Q: What does DFT-r2SCAN give for the (001) surface of As2Mn2Sr (space group No. 139) (outermost layer a half layer of Sr, subsurface As) (remark: The ionisation energy lies outside the usual range, so it may be wrong)?
A: The calculated Eg(surface) is 0.52 eV.

Task: estimate the DFT-r2SCAN result for the (010) surface of Al2Ru (space group No. 70) (outermost layer Al, subsurface Ru).
Answer: calculated Eg(surface) 0.00 eV

Q: What does DFT-r2SCAN give for the (10-1) surface of Sc2Se3 (space group C2/m) (ending in Sc2Se3 over Sc2Se3)?
A: The calculated Eg(surface) is 0.93 eV.

Q: What does DFT-r2SCAN give for the (110) surface of YBO3 (space group Cmcm) (ending in O over B and Y2BO5)?
A: The calculated Eg(surface) is 5.60 eV.

Q: What does r2SCAN+rVV10 give for the (110) surface of HfSe3 (hafnium triselenide) (space group No. 63) (outermost layer Se, subsurface Hf)?
A: The calculated Eg(surface) is 0.36 eV.

Q: What does DFT-r2SCAN give for the (001) surface of AgAsNa2 (space group No. 63) (outermost layer a half layer of Na2As, subsurface Ag)?
A: The calculated Eg(surface) is 1.03 eV.